V2RuN (space group R3m) was studied in r2SCAN meta-GGA, where its formation energy per atom equals -0.79 eV/atom.